| compound | space group | system | method | remark | result |
|---|---|---|---|---|---|
| CaAl2Ge2O8 | P-3 | holes | HSE06 + spin-orbit coupling | The holes are so heavy that they may hop rather than move in bands, which the calculation assumes | S (600 K, doping 1e+18 cm⁻³) 818 uV/K; S (600 K, doping 1e+19 cm⁻³) 620 uV/K; S (600 K, doping 1e+20 cm⁻³) 422 uV/K; S (600 K, doping 1e+21 cm⁻³) 222 uV/K |
| AcOI | P4/nmm, no. 129 | - | r2SCAN+rVV10 | - | electron effective mass in the ab plane 0.43 m0; m_e*[001] 1.3 m0 |
| Na2InAlSe4 | I-4 | - | N12-SX | - | calculated band gap E_g 3.09 eV |
| HfZrO4 | Pc | Ta on Hf's site next to a vacancy of Zr, an ordered alloy | HSE06 | Ta_Hf–v_Zr can rearrange into a lower defect; v_Zr can rearrange into a lower defect | binding energy of the complex (positive = bound) for (Ta_Hf-Vac_Zr)^{-} from Ta_Hf^{+} + Vac_Zr^{2-} 0.68 eV; binding energy of the complex (positive = bound) for (Ta_Hf-Vac_Zr)^{3-} from Ta_Hf^{+} + Vac_Zr^{4-} 0.95 eV; binding energy of the complex (positive = bound) for (Ta_Hf-Vac_Zr)^{4-} from Ta_Hf^{0} + Vac_Zr^{4-} 0.32 eV |